Computed values

crystal  space group  functional  density of states at the Fermi energy [per eV per atom]
MnCo3C  Pm-3m  r²SCAN  0.46
Ca2Ag2Si  Immm  r²SCAN  0.28
SrRh2GaSi  P4/nmm  r²SCAN  0.39
MnRhIr2  I4/mmm, no. 139  r²SCAN  1.03
Pt6AgZn10  P-31m, no. 162  r²SCAN  0.32
SrPt2Sn4  Pnma, no. 62  r²SCAN  0.46
La2CuZn  P4/mmm, no. 123  r²SCAN  1.05
NiPd6In5  Immm, no. 71  r²SCAN  0.39
LaRh3BP  Cmcm  r²SCAN  0.32
CaYSn6  P4/mmm, no. 123  r²SCAN  0.39
Pd4Pt3In  C2/m, no. 12  r²SCAN  1.10
CaYIn  P63/mmc  r²SCAN  0.15